formula, space group, case, theory, remark, result, experimental value
Sr₈Ag₂Zn, "C2/m, monoclinic", -, r2SCAN meta-GGA, -, net magnetic moment μ 0.00 μ_B/atom, -
Nb₄CrOsB₄, "P4/m, tetragonal", -, r²SCAN+rVV10, -, formation energy -0.67 eV atom⁻¹, -
BiMg₂O₂(PO₄), "Cmcm, orthorhombic", -, HSE06 hybrid DFT, -, calculated E_g (direct) 5.08 eV; calculated E_g (with SOC) 4.63 eV; calculated E_g^dir (with SOC) 4.63 eV, -
ZrNiGe, "P2₁/m, monoclinic", -, r2SCAN meta-GGA, -, plasma frequency ω_p 1.44 eV; √⟨v_F²⟩ 2.09 ×10⁵ m/s; resistivity–mean free path product (ρλ) 53.1 ×10⁻¹⁶ Ω m²; lowest plasma frequency ω_p 1.03 eV; maximum Drude plasma frequency 1.94 eV; best-axis ρλ 31.9 ×10⁻¹⁶ Ω m², -
La₄Rh₃Ga, "Pmm2, orthorhombic", -, r2SCAN meta-GGA, -, volume-normalized absorption cross section of a small nanosphere in water (400–700 nm) 15 μm²/μm³; volume-normalized absorption cross section of a small nanosphere in water (700–1350 nm) 5.2 μm²/μm³, -
ThNF, "R3̄m, rhombohedral", calculated at 300 K, r2SCAN meta-GGA, -, 50% thermal conductivity accumulation frequency at 100 nm grain size 88 cm-1; 90% thermal conductivity accumulation frequency at 100 nm grain size 229 cm-1, -
BaYCuTeSe₂, "Cmcm, orthorhombic", -, r²SCAN+rVV10, -, average Bader charge of Ba 1.44 e; average Bader charge of Y 1.92 e; average Bader charge of Cu 0.21 e; average Bader charge of Te -1.08 e; average Bader charge of Se -1.24 e, -
"a-Si₅₁B₁₃O₇H₂₉ (at.%, density 1.870 g/cm³)", -, -, r²SCAN+rVV10, a learned potential made the glass, Young modulus 58.307 GPa; ⟨CN⟩ 3.878; mean bond length 2.182 Å; E_form -0.097 eV atom⁻¹; p -0.085 GPa, -
MnSnO4, Cmmm, at 600 K, r²SCAN+U, -, phonon thermal conductivity 17 W/mK; isotope-pure lattice thermal conductivity (LTC) 17 W/mK; lattice thermal conductivity κ_L for 100 nm grains 12 W/mK; lattice thermal diffusivity (D_lat) 4.9 mm²/s; constant-volume heat capacity 3.53 MJ/(m³ K); heat-capacity-weighted anharmonic linewidth-to-frequency ratio in percent 1.9, -
HfMnCo2, Fm-3m, -, r2SCAN meta-GGA, -, per-atom electron population of the occupied Hf(5d) states 3.3; Hf 5d-band center vs. E_F (occupied states) -2.66 eV; per-atom electron population of the occupied Mn(3d) states 5.6; Mn 3d-band center vs. E_F (occupied states) -2.47 eV; per-atom electron population of the occupied Co(3d) states 7.9; Co 3d-band center vs. E_F (occupied states) -1.96 eV, -
Mg6PdIn2, P-62m, -, r2SCAN meta-GGA, -, reflectance (λ = 450 nm) 78 %; reflectance (λ = 550 nm) 77 %; reflectance (λ = 633 nm) 80 %; reflectance (λ = 650 nm) 81 %, -
ZrTiSbP, P63mc, -, r2SCAN meta-GGA, -, per-atom electron population of the occupied Zr(4d) states 3.2; Zr 4d-band center vs. E_F (occupied states) -2.71 eV; per-atom electron population of the occupied Ti(3d) states 3.0; Ti 3d-band center vs. E_F (occupied states) -2.20 eV; per-atom electron population of the occupied Sb(5s) states 1.6; Sb 5s-band center vs. E_F (occupied states) -9.65 eV, -
Ag₂CdSnSeS₃, "Cm, monoclinic", electron carriers, HSE06 + SOC, -, Seebeck coefficient S at T = 900 K and doping concentration 1e+18 cm⁻³ -405 μV K⁻¹; Seebeck coefficient S at T = 900 K and doping concentration 1e+19 cm⁻³ -217 μV K⁻¹; Seebeck coefficient S at T = 900 K and doping concentration 1e+20 cm⁻³ -80 μV K⁻¹, -
Bi₂CuIrO₈, "Cmmm, orthorhombic", calculated at 600 K, r2SCAN meta-GGA, "metallic, and in good metals electrons carry most of the heat; the lattice part leaves out scattering by electrons, so may be too high", lattice thermal conductivity along the a axis within a single 100 nm grain 2.7 W/mK; lattice thermal conductivity along the b axis within a single 100 nm grain 2.8 W/mK; κ_L along c in a single 100 nm grain 2.4 W/mK, -
orthorhombic CaGeO₃ perovskite, -, Ge self-interstitial (Geᵢ), HSE06 hybrid DFT, -, trap level E_t − E_v (4+/2+) 2.36 eV; trap depth E_c − E_t (4+/2+) 1.53 eV, -
Sr₃Fe₂O₈, "R3̄m, rhombohedral", -, r²SCAN+U shifted to the HSE06 gap, -, calculated absorption onset relative to the band gap 0.10 eV; energy at which direct absorption first reaches 10 per micrometre 1.83 eV; ideal PCE at 0.5 μm absorber thickness (direct transitions only) 24.6 %, -
YGaI₄, "C2/m, monoclinic", -, r²SCAN+rVV10, -, V/N 39.9 Å³ per atom, -
LuFe₄B, "P6/mmm, hexagonal", -, r2SCAN meta-GGA, -, PDOS(E_F) of lutetium 5d orbitals per eV per atom of Lu 0.25; PDOS(E_F) of lutetium 4f orbitals per eV per atom of Lu 0.003; PDOS(E_F) of iron 3d orbitals per eV per atom of Fe 0.34; PDOS(E_F) of boron 2p orbitals per eV per atom of B 0.19, -
WZn₂Ag, "P4/mmm, tetragonal", -, r2SCAN meta-GGA, -, ρ 11.68 g cm⁻³; avg. NN distance r_NN 2.704 Å; a-axis length 2.704 Å; cell length c 8.211 Å; average of the 12 shortest interatomic distances from the Zn site 2.772 Å, -
K₂AgZnCl₅, "Cmc2₁, orthorhombic", -, r²SCAN+rVV10, -, calculated E_g (direct) 2.93 eV, -
CsH3P2O6, P-1, -, r2SCAN meta-GGA, -, average Bader charge of Cs 0.93 e; average Bader charge of H 0.67 e; average Bader charge of P 3.04 e; average Bader charge of O -1.50 e, -
Ga₈BiAs₇, "F4̄3m, cubic", -, r2SCAN meta-GGA, -, average phonon wavenumber 171 cm-1; Debye temperature θ_D from the average phonon frequency 328 K; max. phononic bandgap width 0 cm-1; zero-point vibrational energy (ZPVE) 31.8 meV/atom; c_V(298 K) 0.289 J/g·K, -
CdSe, R-3m, on the lattice of CdTe, GLLB-SC, -, CBM effective mass 0.15 m0, "unstrained CdSe (phase not stated): electron mass 0.13 m_e (300 K, zincblende and wurtzite not distinguished)"
Ca₂PbOsO₆, "R3, rhombohedral", -, r2SCAN meta-GGA, -, per-atom electron population of the occupied Pb(6s) states 1.7; Pb 6s-band center vs. E_F (occupied states) -6.79 eV; per-atom electron population of the occupied Pb(6p) states 1.0; Pb 6p-band center vs. E_F (occupied states) -4.11 eV; per-atom electron population of the occupied Os(5d) states 5.1; Os 5d-band center vs. E_F (occupied states) -5.18 eV, -
Rb₄RuO₄, "C2/m, monoclinic", -, r²SCAN shifted to the HSE06 gap, -, calculated absorption onset relative to the band gap 0.06 eV; energy at which direct absorption first reaches 10 per micrometre 3.61 eV; direct optical absorption coefficient α at λ = 589 nm 0.00 per μm; ideal PCE at 0.5 μm absorber thickness (direct transitions only) 6.7 %, -
interface of Ba₀.₅Sr₀.₅GeO₃ with PbZr₀.₅Ge₀.₅O₃ on a (001) SrTiO₃ substrate, -, -, a dielectric-dependent hybrid + SOC, -, band offset VBM(Ba₀.₅Sr₀.₅GeO₃) − VBM(PbZr₀.₅Ge₀.₅O₃) -0.823 eV; calculated band gap of Ba₀.₅Sr₀.₅GeO₃ 1.416 eV; calculated band gap of PbZr₀.₅Ge₀.₅O₃ 3.168 eV, -
"BP (110) [F4̄3m]/BaSe (100) [Fm3̄m] junction, fit 2", -, -, r²SCAN+rVV10 with HSE06 band edges, -, band offset VBM(BP) − VBM(BaSe) 0.195 eV; band offset CBM(BP) − CBM(BaSe) -0.522 eV, -
AgH₄WNS₄, "I4̄, tetragonal", -, HSE06+BSE, -, binding energy of the lowest zero-momentum exciton 0.894 eV; excitation energy of the lowest-lying bright excitonic state 2.176 eV; threshold energy for strong absorption (10 per micrometer) 2.199 eV, -
MgNi₂Sn₂ (010), "Pmmn, orthorhombic", "outermost layer MgNi₂Sn₂, subsurface MgNi₂Sn₂", r2SCAN meta-GGA, -, vacuum work function 4.27 eV, -
Ni₄AlGe₃, "Cm, monoclinic", -, r2SCAN meta-GGA, -, calculated band gap 0.00 eV, -
Ba3SrCa2S6, C2/m, -, r²SCAN+rVV10, -, absolute value of the nuclear quadrupole coupling constant of calcium 0.527 MHz; Ca NQR frequency ν_NQR (highest line) 0.113 MHz, -
Co₂Pd, "I4/mmm, tetragonal", -, r2SCAN meta-GGA, -, net magnetic moment μ 1.40 μ_B/atom, -